First-principles data

Formula	Symmetry	Functional	Upper edge divided by lower edge of the lowest-frequency gap in the phonon spectrum computed with a machine-learning force field (1 without a gap)	EZP (ML potential) [meV atom⁻¹]	Harmonic lattice entropy at 298 K from ML force field phonons [J/(mol K)]
Os2Au3Al3	P4/mmm	a learned potential, harmonic, on a structure that the potential relaxed and DFT didn't	1.67	33.8	276.0